First-principles data

Sr2LaFe3O9 (P-3m1) was studied in r2SCAN+U, where its mean electron mass equals 0.29 m_e.

Within TASK, a (1 0 0)-oriented tetragonal KCdAs surface (P4/nmm) (4.5 Å thick film) is found to have a surface ionization energy of 1.83 eV.